Computed values

Q: What does HSE06 with spin–orbit coupling give for RbAu$_{3}$Se$_{2}$ (P$\bar{3}$m1)?
A: The undoped carriers of each sign (900 K) is 1.2e+15 per cm³.

Task: estimate the WC result for the (100) facet of In$_{2}$Sn$_{5}$ (Immm) (8.4-Å-thick slab).
Answer: work function 3.93 eV

Task: estimate the r2SCAN meta-GGA result for Ti$_{6}$ZnSb$_{2}$ (P$\bar{6}$2m).
Answer: mean Bader basin volume (Ti) 13.2 Å³, mean Bader basin volume (Zn) 22.0 Å³ and mean Bader basin volume (Sb) 30.1 Å³

Task: estimate the r2SCAN+rVV10 with HSE06 band edges result for O vacancy in C20H14N2O2 (P-1) (site 2i at 0.4 0.92 0.67, in equilibrium with the phases into which the crystal would decompose) (remark: Its formation energy is below zero at every Fermi level, so either the crystal takes up this defect in bulk, or a competing phase that would limit it isn't listed).
Answer: formation energy with Fermi level in mid gap -0.29 eV